According to RPBE, Mn2Ru3Sn(0001) surface (space group P-3m1) has an adsorption energy of atomic nitrogen at the GGA-RPBE level of -0.84 eV, an adsorption energy of atomic oxygen at the GGA-RPBE level of -0.40 eV and a RPBE adsorption energy difference E_ads(N) − E_ads(O) of -0.44 eV.
At the RPBE level, LiNi4As2(211) surface (space group P4_2/mnm) shows an adsorption energy of atomic nitrogen at the GGA-RPBE level of 0.45 eV.
According to RPBE, the (010) surface of Ba4InO (space group Cmcm) has an adsorption energy of atomic nitrogen at the GGA-RPBE level of -0.13 eV.